NiBiLa₂O₆ in No. 14 by r2SCAN+U → single-axis rms displacement u_rms (La, 298 K) 0.082 Å, single-axis rms displacement u_rms (Bi, 298 K) 0.070 Å, single-axis rms displacement u_rms (Ni, 298 K) 0.071 Å, single-axis rms displacement u_rms (O, 298 K) 0.097 Å
TaVO4 in C2/m by r2SCAN+U → single-axis rms displacement u_rms (Ta, 298 K) 0.056 Å, single-axis rms displacement u_rms (V, 298 K) 0.062 Å, single-axis rms displacement u_rms (O, 298 K) 0.081 Å
CuAgSr₂O₄ in No. 123 by DFT-r2SCAN → single-axis rms displacement u_rms (Ag, 298 K) 0.086 Å, single-axis rms displacement u_rms (Sr, 298 K) 0.079 Å, single-axis rms displacement u_rms (Cu, 298 K) 0.070 Å, single-axis rms displacement u_rms (O, 298 K) 0.092 Å
Rb₂SiS₃ in No. 12 by r2SCAN+rVV10 → single-axis rms displacement u_rms (Rb, 298 K) 0.163 Å, single-axis rms displacement u_rms (Si, 298 K) 0.122 Å, single-axis rms displacement u_rms (S, 298 K) 0.151 Å
CoK₂S₂ in No. 72 by r2SCAN+rVV10 → single-axis rms displacement u_rms (K, 298 K) 0.145 Å, single-axis rms displacement u_rms (Co, 298 K) 0.117 Å, single-axis rms displacement u_rms (S, 298 K) 0.129 Å
Ca2Bi2Se5 in P-3m1 by r2SCAN+rVV10 → single-axis rms displacement u_rms (Ca, 298 K) 0.097 Å, single-axis rms displacement u_rms (Bi, 298 K) 0.110 Å, single-axis rms displacement u_rms (Se, 298 K) 0.099 Å
SnSr₄S₅ in No. 79 by r2SCAN+rVV10 → single-axis rms displacement u_rms (Sr, 298 K) 0.098 Å, single-axis rms displacement u_rms (Sn, 298 K) 0.126 Å, single-axis rms displacement u_rms (S, 298 K) 0.103 Å
Au₂HgF₈ in No. 124 by DFT-r2SCAN → single-axis rms displacement u_rms (Hg, 298 K) 0.111 Å, single-axis rms displacement u_rms (Au, 298 K) 0.112 Å, single-axis rms displacement u_rms (F, 298 K) 0.153 Å
ZnMgAgF₆ in No. 15 by DFT-r2SCAN → single-axis rms displacement u_rms (Ag, 298 K) 0.088 Å, single-axis rms displacement u_rms (Mg, 298 K) 0.095 Å, single-axis rms displacement u_rms (Zn, 298 K) 0.097 Å, single-axis rms displacement u_rms (F, 298 K) 0.114 Å
Tl6SI4 in P4/mnc by r2SCAN+rVV10 → single-axis rms displacement u_rms (Tl, 298 K) 0.179 Å, single-axis rms displacement u_rms (S, 298 K) 0.142 Å, single-axis rms displacement u_rms (I, 298 K) 0.180 Å
AlMnSiO₅ in No. 58 by r2SCAN+U → single-axis rms displacement u_rms (Mn, 298 K) 0.066 Å, single-axis rms displacement u_rms (Al, 298 K) 0.061 Å, single-axis rms displacement u_rms (Si, 298 K) 0.058 Å, single-axis rms displacement u_rms (O, 298 K) 0.074 Å
GaLaBaO₄ in No. 19 by DFT-r2SCAN → single-axis rms displacement u_rms (Ba, 298 K) 0.092 Å, single-axis rms displacement u_rms (La, 298 K) 0.072 Å, single-axis rms displacement u_rms (Ga, 298 K) 0.070 Å, single-axis rms displacement u_rms (O, 298 K) 0.101 Å
Mn₂YGe₂ in No. 139 by DFT-r2SCAN → single-axis rms displacement u_rms (Y, 298 K) 0.085 Å, single-axis rms displacement u_rms (Mn, 298 K) 0.084 Å, single-axis rms displacement u_rms (Ge, 298 K) 0.081 Å
AlAuTi in No. 216 by DFT-r2SCAN → single-axis rms displacement u_rms (Ti, 298 K) 0.068 Å, single-axis rms displacement u_rms (Au, 298 K) 0.067 Å, single-axis rms displacement u_rms (Al, 298 K) 0.077 Å
Mn₂GeS₄ in No. 62 by DFT-r2SCAN → single-axis rms displacement u_rms (Mn, 298 K) 0.114 Å, single-axis rms displacement u_rms (Ge, 298 K) 0.089 Å, single-axis rms displacement u_rms (S, 298 K) 0.097 Å
VNbO₄ in No. 13 by r2SCAN+U → single-axis rms displacement u_rms (Nb, 298 K) 0.060 Å, single-axis rms displacement u_rms (V, 298 K) 0.061 Å, single-axis rms displacement u_rms (O, 298 K) 0.073 Å